DFT results

r2SCAN+rVV10 with HSE06 band edges predicts that rhombohedral Ga2O3(01-12) on a PtF4(100) substrate has a ΔEv (Ga2O3 relative to PtF4) of -0.36 eV and a ΔEc (Ga2O3 relative to PtF4) of 0.98 eV.
r2SCAN+rVV10 with HSE06 band edges predicts that As2Te3(201) on an InP(110) substrate has a ΔEv (As2Te3 relative to InP) of 0.200 eV and a ΔEc (As2Te3 relative to InP) of -0.517 eV.
r2SCAN+rVV10 with HSE06 band edges predicts that HgCdTe2(100) [zincblende (110)] on a Bi2Al4O9(100) substrate has a ΔEv (HgCdTe2 relative to Bi2Al4O9) of 0.69 eV and a ΔEc (HgCdTe2 relative to Bi2Al4O9) of -2.74 eV.
r2SCAN+rVV10 with HSE06 band edges gives MgSe2(110) on a t-ZrO2(100) substrate a ΔEv (MgSe2 relative to ZrO2) of 2.71 eV and a ΔEc (MgSe2 relative to ZrO2) of -0.321 eV.
r2SCAN+rVV10 with HSE06 band edges predicts that NaMgF3(010) on a hexagonal GaN(11-20) substrate has a ΔEv (NaMgF3 relative to GaN) of -4.24 eV and a ΔEc (NaMgF3 relative to GaN) of 2.16 eV.
r2SCAN+rVV10 with HSE06 band edges predicts that MgI2(0001) on a K3P(10-10) substrate, fit 2 has a ΔEv (MgI2 relative to K3P) of -3.59 eV and a ΔEc (MgI2 relative to K3P) of -0.324 eV.
r2SCAN+rVV10 with HSE06 band edges predicts that Ag2BaSnS4(001) on a cubic C(100) substrate has a ΔEv (Ag2BaSnS4 relative to C) of 1.02 eV and a ΔEc (Ag2BaSnS4 relative to C) of -2.96 eV.
r2SCAN+rVV10 with HSE06 band edges gives TiO2(101) [I41/amd] on an AlInAs2(100) [zincblende (110)] substrate a ΔEv (TiO2 relative to AlInAs2) of -2.46 eV and a ΔEc (TiO2 relative to AlInAs2) of -0.265 eV.
r2SCAN+rVV10 with HSE06 band edges gives I-42m Cu2CdSiTe4(110) on P63/mmc MoSe2(0001) a ΔEv (Cu2CdSiTe4 relative to MoSe2) of 0.494 eV and a ΔEc (Cu2CdSiTe4 relative to MoSe2) of 0.232 eV.
r2SCAN+rVV10 predicts that InAs(110) on a CuInTe2(110) substrate has a ΔEv (InAs relative to CuInTe2) of -0.49 eV.
r2SCAN+rVV10 with HSE06 band edges gives KMgF3(100) on a SrSnO3(010) substrate a ΔEv (KMgF3 relative to SrSnO3) of -3.53 eV and a ΔEc (KMgF3 relative to SrSnO3) of 2.70 eV.
r2SCAN+rVV10 with HSE06 band edges predicts that P312 SrGeTeO6(11-20) on P42/mnm TiO2(101) has a ΔEv (SrGeTeO6 relative to TiO2) of -1.68 eV and a ΔEc (SrGeTeO6 relative to TiO2) of 0.19 eV.
r2SCAN+rVV10 with HSE06 band edges gives CaTiSiO5(100) on a CaCd2Sb2(01-11) substrate, fit 2 a ΔEv (CaTiSiO5 relative to CaCd2Sb2) of -4.38 eV and a ΔEc (CaTiSiO5 relative to CaCd2Sb2) of -0.219 eV.
r2SCAN+rVV10 with HSE06 band edges gives In2Si2O7(110) on a Hf2N2S(01-11) substrate a ΔEv (In2Si2O7 relative to Hf2N2S) of -3.52 eV and a ΔEc (In2Si2O7 relative to Hf2N2S) of -0.494 eV.
r2SCAN+rVV10 with HSE06 band edges gives Fm-3m MgS(100) on Fd-3m Ge(100) a ΔEv (MgS relative to Ge) of -2.94 eV and a ΔEc (MgS relative to Ge) of 0.228 eV.
r2SCAN+rVV10 with HSE06 band edges gives P63/mmc BN(0001) on Fddd Sc2S3(001) a ΔEv (BN relative to Sc2S3) of -0.839 eV and a ΔEc (BN relative to Sc2S3) of 2.75 eV.
r2SCAN+rVV10 with HSE06 band edges predicts that Ba2OTe(001) on a ZrOS(100) substrate has a ΔEv (Ba2OTe relative to ZrOS) of 0.38 eV and a ΔEc (Ba2OTe relative to ZrOS) of -0.69 eV.
r2SCAN+rVV10 with HSE06 band edges gives AgScO2(01-12) on a NaRhO2(10-14) substrate a ΔEv (AgScO2 relative to NaRhO2) of -0.73 eV and a ΔEc (AgScO2 relative to NaRhO2) of -0.46 eV.
r2SCAN+rVV10 with HSE06 band edges predicts that GaSe(0001) [P63/mmc] on a MgF2(110) substrate has a ΔEv (GaSe relative to MgF2) of 5.84 eV and a ΔEc (GaSe relative to MgF2) of -1.99 eV.
r2SCAN+rVV10 with HSE06 band edges predicts that AlGaN2(010) [wurtzite (10-10)] on a CaMg2N2(0001) substrate has a ΔEv (AlGaN2 relative to CaMg2N2) of -1.26 eV and a ΔEc (AlGaN2 relative to CaMg2N2) of -0.18 eV.
r2SCAN+rVV10 with HSE06 band edges predicts that tetragonal BaTiO3(100) on a ThOSe(001) substrate has a ΔEv (BaTiO3 relative to ThOSe) of -0.235 eV and a ΔEc (BaTiO3 relative to ThOSe) of 1.74 eV.
r2SCAN+rVV10 with HSE06 band edges gives Pn-3m Cu2O(110) on Fddd Sc2Te3(001) a ΔEv (Cu2O relative to Sc2Te3) of -0.77 eV and a ΔEc (Cu2O relative to Sc2Te3) of 0.85 eV.
r2SCAN+rVV10 with HSE06 band edges predicts that Pnma CuSbS2(001) on P42/nmc ZrO2(101) has a ΔEv (CuSbS2 relative to ZrO2) of 2.82 eV and a ΔEc (CuSbS2 relative to ZrO2) of -1.23 eV.
r2SCAN+rVV10 with HSE06 band edges gives Ga2Se3(010) on a cubic GaN(110) substrate a ΔEv (Ga2Se3 relative to GaN) of 0.63 eV and a ΔEc (Ga2Se3 relative to GaN) of -0.32 eV.